DFT (r2SCAN) run on TiTa2Ge6 (No. 21) finished: G-modulus = 116 GPa, E = 278 GPa, Poisson ratio = 0.20, density ρ = 9.81 g/cm^3, bulk modulus of elasticity = 151 GPa, universal anisotropic index = 0.10
TM run on ScMnPb (No. 194) (remark: doubtful: it includes the strain energy of another functional's geometry) finished: alloy formation enthalpy from the P63/mmc parent compounds Sc2Pb and Mn2Pb = -118.8 meV atom⁻¹
DFT (r2SCAN) run on interfacial sulfur impurity on silicon lattice sites, epitaxial NiSi2(111) on Si(111), type A, 1.95·10¹⁴ at./cm² (remark: a lone dopant may differ; an idealized interface; this method failed its lab check) finished: n-type Schottky barrier height = 0.26 eV, p-type Schottky barrier height = 0.52 eV
WC run on Mg2ScPd2 (No. 12), ε_[001] = +1.6%, uniaxial finished: electronic DOS in a window of about ±0.2 eV centered on the Fermi energy = 0.496 states/eV per atom, energy difference ΔE with respect to the unstrained lattice = -0.465 meV atom⁻¹, uniaxial stress (+ tensile, − compressive) = -0.500 GPa